DFT results

Within PET-OMAD, harmonic (on a structure that the potential relaxed and DFT didn't), Na2AuSb (Cmcm) (element: Na) is found to have an upper edge divided by lower edge of the lowest-frequency gap in the phonon spectrum computed with a machine-learning force field (1 without a gap) of 1, a zero-point energy from a machine-learned potential of 20.4 meV/atom, a S_vib (298 K, MLIP) of 178.4 J/(mol K), a harmonic heat capacity at 298 K by a learned potential of 97.2 J/(mol K), a sodium phonon band centre from a machine-learned interatomic potential of 133 1/cm and a one-dimensional root-mean-square displacement of sodium at 298 K (MLIP) of 0.164 Å.
LaNi5H4 (P3m1) (element: H) was studied in PET-MAD, harmonic (on a structure that the potential relaxed and DFT didn't), where its upper edge divided by lower edge of the lowest-frequency gap in the phonon spectrum computed with a machine-learning force field (1 without a gap) equals 1.06, its zero-point energy from a machine-learned potential equals 102.8 meV/atom, its S_vib (298 K, MLIP) equals 233 J/(mol K), its harmonic heat capacity at 298 K by a learned potential equals 158 J/(mol K), its hydrogen phonon band centre from a machine-learned interatomic potential equals 1159 1/cm and its one-dimensional root-mean-square displacement of hydrogen at 298 K (MLIP) equals 0.167 Å.
Within PET-MAD, harmonic (on a structure that the potential relaxed and DFT didn't), HgCdO2 (Cm) is found to have an upper edge divided by lower edge of the lowest-frequency gap in the phonon spectrum computed with a machine-learning force field (1 without a gap) of 1.05, a zero-point energy from a machine-learned potential of 45.3 meV/atom, a S_vib (298 K, MLIP) of 125.2 J/(mol K) and a harmonic heat capacity at 298 K by a learned potential of 85.6 J/(mol K).
KRb2CsS4 (Pmm2) was studied in a learned potential, harmonic, on a structure that the potential relaxed and DFT didn't, where its upper edge divided by lower edge of the lowest-frequency gap in the phonon spectrum computed with a machine-learning force field (1 without a gap) equals 2.61, its zero-point energy from a machine-learned potential equals 24.8 meV/atom and its S_vib (298 K, MLIP) equals 341.6 J/(mol K).
LiMgN (P42/mmc) was studied in PET-MAD, harmonic (on a structure that the potential relaxed and DFT didn't), where its upper edge divided by lower edge of the lowest-frequency gap in the phonon spectrum computed with a machine-learning force field (1 without a gap) equals 1, its zero-point energy from a machine-learned potential equals 79.3 meV/atom, its S_vib (298 K, MLIP) equals 38.7 J/(mol K) and its harmonic heat capacity at 298 K by a learned potential equals 52.5 J/(mol K).
Within a learned potential, harmonic, on a structure that the potential relaxed and DFT didn't, ZrTi3H4 (Pmmm) (element: H) is found to have an upper edge divided by lower edge of the lowest-frequency gap in the phonon spectrum computed with a machine-learning force field (1 without a gap) of 3.32, a zero-point energy from a machine-learned potential of 141.2 meV/atom, a S_vib (298 K, MLIP) of 121.6 J/(mol K), a hydrogen phonon band centre from a machine-learned interatomic potential of 1322 1/cm and a one-dimensional root-mean-square displacement of hydrogen at 298 K (MLIP) of 0.128 Å.
Within a learned potential, harmonic, on a structure that the potential relaxed and DFT didn't, GdNa3O3 (Pmmm) is found to have an upper edge divided by lower edge of the lowest-frequency gap in the phonon spectrum computed with a machine-learning force field (1 without a gap) of 1, a zero-point energy from a machine-learned potential of 48.5 meV/atom and a S_vib (298 K, MLIP) of 166.6 J/(mol K).
Pt3AuZn4 (I4/mmm) was studied in PET-MAD, harmonic, on a structure that the potential relaxed and DFT didn't, where its upper edge divided by lower edge of the lowest-frequency gap in the phonon spectrum computed with a machine-learning force field (1 without a gap) equals 1, its zero-point energy from a machine-learned potential equals 24.0 meV/atom and its S_vib (298 K, MLIP) equals 315.2 J/(mol K).
Within a learned potential, harmonic, on a structure that the potential relaxed and DFT didn't, palladium hydride (PdH) (Fm-3m) is found to have an upper edge divided by lower edge of the lowest-frequency gap in the phonon spectrum computed with a machine-learning force field (1 without a gap) of 1, a zero-point energy from a machine-learned potential of 44.8 meV/atom and a S_vib (298 K, MLIP) of 55.4 J/(mol K).
Within PET-MAD, harmonic (on a structure that the potential relaxed and DFT didn't), Ba2LiNaH6 (Fm-3m) is found to have an upper edge divided by lower edge of the lowest-frequency gap in the phonon spectrum computed with a machine-learning force field (1 without a gap) of 1.85, a zero-point energy from a machine-learned potential of 98.3 meV/atom, a S_vib (298 K, MLIP) of 167 J/(mol K), a harmonic heat capacity at 298 K by a learned potential of 151 J/(mol K) and an octahedral rotation mode frequency from a machine-learning interatomic potential (negative values denote imaginary modes) of 363 1/cm.
Cs2SrO4 (I-42d) was studied in PET-MAD, harmonic (on a structure that the potential relaxed and DFT didn't), where its upper edge divided by lower edge of the lowest-frequency gap in the phonon spectrum computed with a machine-learning force field (1 without a gap) equals 1.04, its zero-point energy from a machine-learned potential equals 43.4 meV/atom, its S_vib (298 K, MLIP) equals 225.4 J/(mol K) and its harmonic heat capacity at 298 K by a learned potential equals 151.9 J/(mol K).
Within PET-MAD, harmonic (on a structure that the potential relaxed and DFT didn't), CaSbO2I (I4mm) is found to have an upper edge divided by lower edge of the lowest-frequency gap in the phonon spectrum computed with a machine-learning force field (1 without a gap) of 1, a zero-point energy from a machine-learned potential of 43.7 meV/atom, a S_vib (298 K, MLIP) of 146.5 J/(mol K) and a harmonic heat capacity at 298 K by a learned potential of 109.0 J/(mol K).